* tetragonal Li2SrCaAl6N8 (P4_2/m): r²SCAN ΔHf -1.38 eV atom⁻¹
* orthorhombic Cs2AgNbS4 (Fddd): LDA (remark: doubtful: it includes the strain energy of another functional's geometry) ΔHf -1.19 eV atom⁻¹
* BaCoRhAs2 (I-4m2): r²SCAN ΔHf -0.77 eV atom⁻¹
* trigonal LaPdSbO6 (P312): r²SCAN ΔHf -1.91 eV atom⁻¹
* tetragonal Cu5AgP (P4/mmm): r²SCAN ΔHf 0.03 eV atom⁻¹
* C8H20Cl4N2Pb (P21/c): r2SCAN+rVV10 ΔHf -0.36 eV atom⁻¹
* orthorhombic Y5In3 (Cmmm): r²SCAN ΔHf -0.46 eV atom⁻¹
* rhombohedral CdB2SiO6 (R-3): r²SCAN ΔHf -2.44 eV atom⁻¹